- Fe<sub>2</sub>Li<sub>2</sub>O<sub>3</sub> [C2, #5]: r²SCAN+U+rVV10 unit-cell volume (Z = 2) 128.8 Å³, volume per atom 9.200 Å³
- SnSi<sub>4</sub>Ge<sub>5</sub> [Cm, #8]: SevenNet-l3i5 (machine-learned potential) unit cell volume 463.2 Å³, number of formula units Z 2, volume per atom 23.16 Å³
- AgVS<sub>2</sub>O<sub>8</sub> [R-3, #148]: r²SCAN+U unit cell volume (hexagonal axes) 424.8 Å³, number of atoms in the cell 36, volume per atom 11.80 Å³
- Li8Sb2O7 [Cm]: r²SCAN unit cell volume 395.4 Å³, number of atoms in the cell 34
- AlIn<sub>2</sub>LiCl<sub>6</sub> [Fm-3m, #225]: SevenNet-0 (machine-learned potential) conventional cell volume (Z = 4) 963.8 Å³, volume per atom 24.09 Å³
- PbCoTh [P-62m, #189]: GGA-PBEsol unit cell volume (9 atoms) 191.5 Å³
- CuPtSr [P-6m2, #187]: r²SCAN+SOC volume of the unit cell 67.35 Å³, number of atoms in the cell 3, volume per atom 22.45 Å³
- Al<sub>5</sub>InSb<sub>5</sub>As [Pm, #6]: r²SCAN unit cell volume (Z = 1) 351.3 Å³
- HfTiMo2Si4 [Pm]: GGA-PBEsol cell volume (8 atoms) 117.6 Å³
- Zr3Zn [Pm-3n]: r²SCAN volume of the conventional unit cell 165.2 Å³, number of atoms in the cell 8
- Cu<sub>5</sub>Rh [R32, #155]: r²SCAN+SOC unit cell volume (hexagonal axes) 215.4 Å³, number of formula units Z 3
- Ca2Ni2Ge [C2/c]: SevenNet-l3i5 (machine-learned potential) volume of the conventional unit cell (Z = 4) 385.5 Å³
- BiSn<sub>16</sub>Mg<sub>16</sub>As<sub>16</sub>P<sub>15</sub> [C2, #5]: HSEsol cell volume 3329 Å³, number of formula units Z 2
- Hg3SSeTe [No. 8]: mBEEF volume of the conventional unit cell (Z = 2) 361.1 Å³
- PF<sub>3</sub> [Ama2, #40]: rev-vdW-DF2 cell volume V 270.9 Å³, number of atoms in the cell 16
- Zr3CN2 [P-3m1]: GGA-PBEsol unit cell volume (Z = 2) 145.6 Å³, volume per atom 12.13 Å³
- Co<sub>2</sub>Mg<sub>3</sub>O<sub>6</sub> [C2/m, #12]: r²SCAN conventional cell volume (22 atoms) 200.6 Å³
- Al<sub>3</sub>RuCo<sub>2</sub> [P4/mmm, #123]: GGA-PBEsol unit-cell volume (Z = 1) 71.78 Å³
- In<sub>3</sub>Pd<sub>4</sub>Ti [P4/mmm, #123]: r²SCAN unit-cell volume 135.8 Å³, number of atoms in the cell 8
- KGe<sub>3</sub>NbO<sub>9</sub> [P-6c2, #188]: r²SCAN+rVV10 cell volume 426.7 Å³, number of atoms in the cell 28
- CsHSe [I4mm, #107]: r²SCAN+rVV10 volume of the conventional unit cell (Z = 2) 214.4 Å³
- LaIr2Si2 [P4/nmm]: r²SCAN conventional cell volume 176.0 Å³, number of formula units Z 2
- bilayer Ruddlesden-Popper Mo<sub>2</sub>Sr<sub>3</sub>O<sub>7</sub>: r²SCAN cell volume V 325.4 Å³, number of formula units Z 2, volume per atom 13.56 Å³
- ScAlGe<sub>2</sub>O<sub>7</sub> [C2, #5]: r²SCAN volume of the conventional unit cell (22 atoms) 248.5 Å³, volume per atom 11.30 Å³